HSE06 predicts that LiH2PO4 (space group Fdd2) has a cell volume V (Z = 8) of 732.2 Å³. r²SCAN gives RbYTe2 (space group P63/mmc) a cell volume V (8 atoms) of 300.8 Å³. PET-OMat-S+D3(BJ) (machine-learned potential) predicts that tetragonal CHN (space group I4mm) has a cell volume V (6 atoms) of 83.57 Å³. r²SCAN gives Dy2O3 (space group P42/nmc) a cell volume V (40 atoms) of 597.2 Å³. r²SCAN gives PdTb2Sb4 (space group P-4m2, #115) a cell volume V of 182.5 Å³, a number of atoms in the cell of 7 and a volume per atom of 26.07 Å³. r²SCAN gives BiSnGa (space group I4mm, #107) a cell volume V (Z = 2) of 154.7 Å³ and a volume per atom of 25.78 Å³. r²SCAN predicts that Cu2MgO3 (space group Pmmn) has a cell volume V (12 atoms) of 119.5 Å³. HSE06 predicts that Sr2ZnWO6 (space group I4/m) has a cell volume V of 249.8 Å³ and a number of atoms in the cell of 20. LDA gives TaHfN2 (space group P-6m2, #187) a cell volume V of 42.49 Å³, a number of atoms in the cell of 4 and a volume per atom of 10.62 Å³. optB88-vdW gives MoWS2Te2 (space group P3m1, #156) a cell volume V of 135.1 Å³ and a number of atoms in the cell of 6. r²SCAN gives PtBaP2 (space group P2/m, #10) a cell volume V (4 atoms) of 93.76 Å³ and a volume per atom of 23.44 Å³. PBEsol predicts that TlGaCu2S4 (space group I-42m, #121) has a cell volume V of 318.8 Å³ and a number of formula units Z of 2.